| Compound | Symmetry | Method | Result |
|---|---|---|---|
| HfZrSi2O8 | #21 | PBEsol | cell volume 271.5 Å³; number of formula units Z 2; volume per atom 11.31 Å³ |
| Ta2PtAl3 | #166 | r2SCAN | unit cell volume (hexagonal axes) 277.9 Å³; number of atoms in the cell 18 |
| GaSbAl4N2P4 | #8 | HSE06 | conventional cell volume (24 atoms) 429.6 Å³ |
| CsRbAg2Se2 | #99 | r2SCAN | cell volume V (6 atoms) 178.7 Å³; volume per atom 29.78 Å³ |